Calculated properties

V4ZnAlC2 (space group P-6m2) / r²SCAN / unit cell volume (Z = 1) 94.78 Å³
SrGdCuO4 (space group I4mm) / MACE-MPA-0 (machine-learned potential) / unit cell volume 179.1 Å³ / number of formula units Z 2 / volume per atom 12.79 Å³
Fe2Ni5Cu (space group P4/mmm) / r²SCAN / unit cell volume (Z = 1) 87.84 Å³ / volume per atom 10.98 Å³
V4Mn3AgO12 (space group C2/m) / PBE+U / unit cell volume (Z = 2) 422.8 Å³
indium(III) chloride (space group C2/m) / BLYP (remark: it relaxed far from the starting structure) / unit cell volume (16 atoms) 850.9 Å³
CoSnGe (space group Cmce) / r²SCAN / unit cell volume 396.7 Å³ / number of formula units Z 8
IrPtTe6 (space group R-3) / GGA-PBEsol / unit cell volume (hexagonal axes) 592.8 Å³ / number of atoms in the cell 24
Sr5Ga6O14 (space group P2_1/c) / r²SCAN / unit cell volume 727.0 Å³ / number of formula units Z 2 / volume per atom 14.54 Å³
TaNb2CN2 (space group C2) / GGA-PBEsol / unit cell volume (12 atoms) 129.9 Å³
InSbO2S2 (space group Cmmm) / GGA-PBE / unit cell volume (12 atoms) 216.9 Å³
HfZrCN (space group P2/m) / MACE-MPA-0 (machine-learned potential) / unit cell volume 98.21 Å³ / number of atoms in the cell 8
CaSrSn2Se6 (space group Fm-3m) / r²SCAN / unit cell volume 1163 Å³ / number of atoms in the cell 40
NaFePb2O6 (space group R3) / MACE-MPA-0 (machine-learned potential) / unit cell volume (hexagonal axes) 403.7 Å³ / number of formula units Z 3 / volume per atom 13.46 Å³
Ca3SeTe2 (space group Immm) / DFT-LDA / unit cell volume 337.4 Å³ / number of formula units Z 2
TbCu2Al3 (space group P6/mmm) / HISS / unit cell volume (Z = 1) 99.67 Å³
NiCu3 (space group Pmmn) / GGA-PBEsol / unit cell volume 88.33 Å³ / number of atoms in the cell 8 / volume per atom 11.04 Å³
In4Al2P5Sb (space group Pm) / GGA-PBEsol / unit cell volume 298.8 Å³ / number of atoms in the cell 12
Zr6MnSn2 (space group P-62m) / PET-OMat-S (machine-learned potential) / unit cell volume (9 atoms) 194.1 Å³ / volume per atom 21.57 Å³
CoSbSe (space group P2/m) / r²SCAN / unit cell volume 113.2 Å³ / number of formula units Z 2
Ti6HgBi (space group Pm-3) / r²SCAN / unit cell volume (8 atoms) 144.6 Å³
MnFeCoNi5 (space group Pmm2) / MEAM (force field) / unit cell volume 90.14 Å³ / number of formula units Z 1 / volume per atom 11.27 Å³
ZrAlB4 (space group P6/mmm) / r²SCAN / unit cell volume 56.28 Å³ / number of atoms in the cell 6 / volume per atom 9.380 Å³
Cu4CdHgCl8 (space group Amm2) / GFN1-xTB (tight binding) / unit cell volume (28 atoms) 686.0 Å³ / volume per atom 24.50 Å³
MnHfN2 (space group P3m1) / r²SCAN+rVV10 / unit cell volume (4 atoms) 48.60 Å³